[vdW-DF-cx] W2S3Se (space group Cm): volume of the unit cell (12 atoms) = 219.8 Å³
[PET-OMAD-S (machine-learned potential)] Mg2PbPBr3 (space group P4/mmm): volume of the unit cell = 182.1 Å³, number of formula units Z = 1
[r2SCAN] GeSi5 (space group Imm2): volume of the unit cell (12 atoms) = 246.4 Å³
[PBE] O3-NaRhO2 (space group R-3m): volume of the unit cell (hexagonal axes, 12 atoms) = 133.7 Å³
[MACE-MPA-0+D3(BJ) (machine-learned potential)] LiScAlNbO6 (space group Pm): volume of the unit cell (10 atoms) = 123.5 Å³
[r2SCAN+D4] zirconium(IV) molybdate (space group P-31c): volume of the unit cell (66 atoms) = 1041 Å³, volume per atom = 15.78 Å³
[SevenNet-l3i5 (machine-learned potential)] RbMgAuSe2 (space group P2/c): volume of the unit cell (10 atoms) = 300.2 Å³
[r2SCAN] Mn5Si2 (manganese silicide) (space group C2/m) (remark: doubtful): volume of the unit cell = 159.6 Å³, number of formula units Z = 2
[PBEsol] CoCuSn2 intermetallic (space group P-6m2): volume of the unit cell = 138.2 Å³, number of formula units Z = 2
[r2SCAN+U] CsFeO2 (cesium iron oxide) (space group Ima2): volume of the unit cell (Z = 4) = 297.3 Å³
[PBEsol] Pt3Au2Cu2 intermetallic (space group P-1): volume of the unit cell = 102.3 Å³, number of formula units Z = 1
[PBEsol] LiSbS (space group P2_1/m): volume of the unit cell (6 atoms) = 136.0 Å³, volume per atom = 22.67 Å³